First-principles data

When Ni(N2H5)2(SO4)2 in P-1 is calculated with DFT-HSE06, the largest sphere-integrated Ni moment magnitude is 1.73 Bohr magnetons. When Cu4Ni3Y2 in Fmmm, #69 is calculated with DFT-r2SCAN, the plasma frequency ωp is 3.49 eV, the Fermi velocity vF (rms) is 3.22 ×10⁵ m/s, the product of resistivity and mean free path is 14.0 ×10⁻¹⁶ Ω m², the lowest plasma frequency ωp is 3.02 eV, the largest principal plasma frequency is 3.80 eV and the resistivity × MFP along the best axis is 11.9 ×10⁻¹⁶ Ω m². We ran DFT-r2SCAN on Y6PbGe3Si4 in P1 (-3% biaxial strain in the (001) plane) and found that its distance from silicon to the furthest atom in its first coordination sphere is 2.399 Å and its strain perpendicular to the (001) plane is 2.312 %. When trüstedtite (trinickel tetraselenide) is calculated with DFT-PBEsol, the density of states within about 0.4 eV of the Fermi energy is 0.629 states/eV per atom. When LaLi2AgP2 in P-3m1, #164 is calculated with PET-OMat-S+D3(BJ) (machine-learned potential) (remark: without LO-TO splitting), the highest optical phonon frequency at Γ is 427 cm^-1. When Sr vacancy in Sr9Cu2Zn4O14 in C2/m (site 4i at 0.19 0 0.07) is calculated with r2SCAN with HSE06 band edges (remark: further charges may be stable), the emission linewidth at 300 K for electron capture by the -1 charge state is 0.55 eV. When Ag2MgCl5 in C2/m is calculated with r2SCAN+rVV10, the interband imaginary permittivity ε″ at 0.5 eV is 0.16, the interband imaginary permittivity ε″ at 0.75 eV is 0.86, the interband imaginary permittivity ε″ at 1 eV is 0.61, the interband imaginary permittivity ε″ at 1.25 eV is 0.69, the interband imaginary permittivity ε″ at 1.5 eV is 1.1 and the interband imaginary permittivity ε″ at 2 eV is 1.1. We ran DFT-r2SCAN on GeO in P212121 and found that its calculated bandgap is 1.20 eV. We ran PBEsol+DMFT at 600 K with a fixed double counting on vanadium arsenide in Cmcm, #63 (double counting: fixed, kelvin: 600) and found that its magnetic-ion contribution to the states at the poorer edge of the DMFT gap (0 if there is no gap or a wide band sets it) is 0.00 %. We ran SCAN on copper germanium sulfide in Cm, #8 (Imm2 order) and found that its density of states within about 0.4 eV of the Fermi energy is 0.120 states/eV per atom. When SnHg2Ag3CsAs4Te2Se10 in C2, #5 is calculated with r2SCAN+rVV10, the bulk elastic modulus is 24 GPa. We ran LAK on aluminate sodalite WAl6Ca4O16 in I-43m, #217 and found that its isotropic modulus of rigidity is 37.7 GPa, its polycrystalline Young's modulus E is 99.3 GPa, its Poisson's ratio (polycrystalline average) is 0.318, its elastic modulus C11 is 117 GPa, its elastic modulus C12 is 77.6 GPa and its elastic modulus C13 is 77.6 GPa. When NiFe2Mn in I4/mmm, #139 is calculated with DFT-r2SCAN, the calculated bandgap is 0.00 eV. We ran DFT-r2SCAN on PtSc2Y in Immm, #71 and found that its occupation n_4d per Y atom is 2.1, its normalized first moment of the occupied Y 4d projected density of states about EF is -1.89 eV, its occupation n_3d per Sc atom is 1.8, its normalized first moment of the occupied Sc 3d projected density of states about EF is -1.31 eV, its occupation n_5d per Pt atom is 9.0 and its normalized first moment of the occupied Pt 5d projected density of states about EF is -3.82 eV. When PtRhNi2 in I4/mmm, #139 is calculated with DFT-r2SCAN, the 400–700 nm absorption cross section per volume of a sphere in water in the small-particle limit is 12 μm²/μm³ and the 700–1350 nm absorption cross section per volume of a sphere in water in the small-particle limit is 2.8 μm²/μm³. When SnMgEr in I4/mmm, #139 is calculated with DFT-r2SCAN, the temperature coefficient of resistivity at 300 K is 0.35 % per K, the resistivity ρ at T = 77 K is 4.2 μΩ·cm, the ρ_wire (8 nm, 300 K, best of three axes) is 42 μΩ·cm, the current-weighted MFP at 300 K is 12 nm, the Drude relaxation time at 300 K is 19 fs and the electronic part of the thermal conductivity at 300 K derived from the electrical resistivity via the W–F law is 30 W/(m·K).